Computed values

With r2SCAN, we obtain for Fe3Rh2PdNi6 (space group Pmm2) (remark: another spin order may be lower) a magnetic moment per formula unit of 15.65 μB.

With r2SCAN, we obtain for ZrVSi (space group P4/nmm) a total magnetic moment per formula unit of 0.00 μB.

Calculations on KRbNaHoF6 (space group F-43m) with r2SCAN (remark: another spin order may be lower) yield a net magnetic moment of 4.0 μB per formula unit.

Calculations on SrFe2PbO6 (space group P4/mmm) with AM05 (remark: another spin order may be lower) yield a magnetic moment of 7.27 μB/formula unit.

Calculations on RePtFe2 (space group C2/m) with HSE06 (remark: not the ground state) yield a total magnetic moment of 5.65 μB per formula unit.

Calculations on CrPt7 (space group P-1) with HSE06 (remark: another spin order may be lower) yield a total spin moment of 1.48 μB per formula unit.

With r2SCAN, we obtain for Ba2V3MoAs4 (space group P4/nmm) a total spin moment per formula unit of 0.00 μB.

With r2SCAN+rVV10, we obtain for cesium monoantimonide (space group P212121) a total magnetic moment of 0.00 μB per formula unit.

With r2SCAN, we obtain for AgGe4P3 (space group Amm2) a total magnetic moment of 0.00 μB/formula unit.

Calculations on V4CN (space group C2/m) with r2SCAN yield a M_tot of 0.00 μB per formula unit.

Calculations on VSi2C3 (space group Cm) with PBEsol (remark: another spin order may be lower) yield a net magnetic moment of 0.76 μB/formula unit.

With r2SCAN+rVV10, we obtain for NaTlInCl6 (space group P-31c) a total spin moment of 0.00 μB/formula unit.